First-principles data

Calculations on Mg4Au3As [R-3m] with r2SCAN yield a colour CIELAB (L*) of 88, a colour CIELAB (a*) of 1, a colour CIELAB (b*) of 5 and a colour CIELAB (C*) of 5.
Calculations on NaGdSe$_{2}$O$_{8}$ [P$\bar{1}$] with r2SCAN yield an electron mass (at 18° from [110]) of 4.6 m_e, an electron mass (at 4° from c) of 5.2 m_e and an electron mass (at 13° from [1−10]) of 5.9 m_e.
With r2SCAN+D3(BJ), we obtain for La6Sb2AsBr6 [P-31m] a density of 5.316 g/cm³, a mean distance to the nearest neighbour of 3.070 Å, a lattice constant a of 7.668 Å, a lattice constant c of 10.01 Å, a mean distance from Sb to its 6 nearest neighbours of 3.153 Å and a mean distance from As to its 6 nearest neighbours of 3.034 Å.
Calculations on SeS$_{2}$ [C2] with r2SCAN+SOC yield a undoped Seebeck coefficient with scattering by density of states (900 K) of 364 μV/K.